DFT results

Crystal, Space group, System, Theory, Remark, Result, expt.
tetragonal LaTi2Mn3, P4/mmm, -, DFT-PBEsol, -, volume 15.7 Å³/atom, -
Sr8CaP6, R-3, electrons, HSE06 + spin-orbit coupling, -, Seebeck coefficient at 600 K (doping 1e+18 per cm³) -540 μV/K; Seebeck coefficient at 600 K (doping 1e+19 per cm³) -343 μV/K; Seebeck coefficient at 600 K (doping 1e+20 per cm³) -160 μV/K; Seebeck coefficient at 600 K (doping 1e+21 per cm³) -45 μV/K, -
LiMn(SO4)F, P-1, -, r2SCAN+U, -, distance to the next valence band of its spin 0.03 eV, -
monoclinic antimony selenide, P21/c, at 300 K, r2SCAN+rVV10, -, cubic forces at classical thermal displacements percent of harmonic 19; four phonon percent of heat carrying phonons scattering 9; tunnelling percent of conductivity 8, -
tetragonal Cs2HgO2, I4/mmm, -, r2SCAN+rVV10, -, electron mass (in the ab plane) 1.3 m_e; electron mass (along c) 0.60 m_e, -
triclinic NbS2BrCl, P-1, -, r2SCAN+rVV10, -, elastic constant (C44) 9.6 GPa; elastic constant (C55) 3.7 GPa; elastic constant (C66) 30.7 GPa; elastic constant (C14) 0.3 GPa; elastic constant (C15) 2.7 GPa; elastic constant (C16) 6.4 GPa, -
alamosite (lead metasilicate), -, -, DFT-r2SCAN, -, formation energy -2.37 eV/atom, formation enthalpy -273.83 kcal/mol (alamosite)
ScNbAl4, F-43m, -, DFT-r2SCAN, -, plasma frequency 0.65 eV; rms Fermi velocity 2.59 ×10⁵ m/s; resistivity times mean free path 321 ×10⁻¹⁶ Ω m², -
scheelite SrWO4, I41/a, -, vdW-DF-cx, -, lattice constant a 5.417 Å; lattice constant c 11.896 Å, a = 5.4 Å (tetragonal)
rhombohedral zirconium disulfide, R-3m, Nb_Zr defect, r2SCAN+rVV10 with HSE06 band edges, -, transition level above valence band (+1/0) 1.03 eV; transition level below conduction band (+1/0) 0.60 eV, -
NaLi(NO3)2, C2/c, -, r2SCAN + spin-orbit coupling, -, r2SCAN gap with the coupling 3.52 eV, -
monoclinic Sr2MnO3, C2/c, -, PET-OMat-S (machine-learned potential), not the ground state, shear modulus (Hill average) 32.27 GPa; Young's modulus (Hill average) 83.54 GPa; Poisson's ratio (Hill average) 0.295; longitudinal speed of sound in a polycrystal 4.872 km/s; transverse speed of sound in a polycrystal 2.629 km/s; elastic Debye temperature 343.2 K, -
triclinic CuMgF6, P-1, (101) face, r2SCAN+rVV10, -, surface semilocal ionisation energy 10.07 eV; surface semilocal electron affinity 9.63 eV, -
tetragonal Co3CrN4, I-42m, -, DFT-r2SCAN, -, mean Bader charge (Co) 1.10 e; mean Bader charge (Cr) 1.66 e; mean Bader charge (N) -1.24 e, -
hexagonal Fe6ZnGe, P-6m2, -, DFT-r2SCAN, -, permittivity at 633 nm (ε1) -2.0; permittivity at 633 nm (ε2) 22, -
hexagonal BaYGe4N7, P63mc, -, DFT-r2SCAN, -, mean Bader charge (Ba) 1.51 e; mean Bader charge (Y) 2.18 e; mean Bader charge (Ge) 2.04 e; mean Bader charge (N) -1.69 e, -
monoclinic Na3Y2ScSe6, C2/m, at 600 K, r2SCAN+rVV10, -, median free path (heat carriers) 8.4 nm; median speed (heat carriers) 2.1 km/s; median lifetime (heat carriers) 4.1 ps, -
orthorhombic Nb3Pd, Cmmm, "(010) face, 8.7 Å film", TASK, -, computed band gap 0.00 eV, -
triclinic Ag2CoPdF6, P-1, -, DFT-HSE06, -, computed band gap 2.86 eV, -
ZrNBr/phosphorene heterobilayer, -, -, r2SCAN+rVV10, -, binding energy 15.41 meV/Å²; spacing 3.514 Å; interface dipole -0.088 eV, -
wurtzite GaN, P63mc, -, DFT-r2SCAN, -, largest longitudinal e 0.75 C/m²; largest longitudinal d 2.5 pC/N; largest shear d 3.6 pC/N; size of hydrostatic d 0.1 pC/N; largest longitudinal g 25.9 mV m/N; largest thickness coupling k2 1.5 %, -
tetragonal Co3RuIr4, P4/mmm, -, DFT-r2SCAN, "metallic, and in good metals electrons carry most of the heat", bulk over shear modulus 1.69; longitudinal sound speed 5.51 km/s; transverse sound speed 3.17 km/s; mean sound speed 3.52 km/s; Debye temperature 446 K; minimum lattice thermal conductivity 1.2 W/(m K), -
KY3F10, Fm-3m, -, DFT-r2SCAN, -, "electrons per atom (filled shells, K 3p) 6.0; band centre from the valence band top (filled shells, K 3p) -9.28 eV; electrons per atom (filled shells, Y 4d) 0.9; band centre from the valence band top (filled shells, Y 4d) -2.19 eV; electrons per atom (filled shells, F 2p) 5.6; band centre from the valence band top (filled shells, F 2p) -1.37 eV", -
tetragonal ordered HfGe0.6Si0.4O4, I-4, -, DFT-r2SCAN, -, volume 10.1 Å³/atom, -
tetragonal ordered Sc2Sn0.5Si0.5S, I-4m2, -, DFT-r2SCAN, -, bulk modulus 83 GPa, -
hexagonal ThRhP, P63/mmc, -, DFT-r2SCAN, -, absorption of a small sphere in water (400 to 700 nm) 9.3 μm²/μm³; absorption of a small sphere in water (700 to 1350 nm) 5.4 μm²/μm³, -
Sc2VGaN, P4/mmm, -, DFT-r2SCAN, -, field gradient Vzz (Sc) -7.43 ×10²¹ V/m²; field gradient's asymmetry (Sc) 0.27; quadrupole coupling size (Sc) 39.5 MHz; highest NQR line (Sc) 8.41 MHz; field gradient Vzz (V) -11.4 ×10²¹ V/m²; field gradient's asymmetry (V) 0.00, -
orthorhombic B3AlN4, Amm2, -, PET-OMat-S (machine-learned potential), -, bulk modulus 296 GPa, -
orthorhombic BaAg3Ga, Fmm2, -, DFT-r2SCAN, -, interband ε2 (0.5 eV) 65; interband ε2 (0.75 eV) 46; interband ε2 (1 eV) 41; interband ε2 (1.25 eV) 30; interband ε2 (1.5 eV) 26; interband ε2 (2 eV) 15, -
rhombohedral AmBi, R-3m, -, DFT-PBEsol, -, elastic constant C44 42.58 GPa; highest zone-centre vibration of the computed cell 107.5 cm⁻¹; largest spin moment on one atom 6.326 μB; Poisson's ratio (Hill average) 0.314; longitudinal speed of sound in a polycrystal 2.502 km/s; transverse speed of sound in a polycrystal 1.303 km/s, -
cubic BiAuF6, Fm-3m, -, DFT-PBEsol, -, formation energy -1.61 eV/atom, -
NaAgPuBr6, P-31c, -, r2SCAN+rVV10, -, computed band gap 0.57 eV, -